## ZnCd2HgS4 (P-42m)
PET-OMat-S (machine-learned potential) results
unit cell volume: 197.8 Å³
number of formula units Z: 1
volume per atom: 24.72 Å³

## Heusler ScPd2Al (Fm-3m)
DFT (r2SCAN) results
cell volume V: 255.2 Å³
number of formula units Z: 4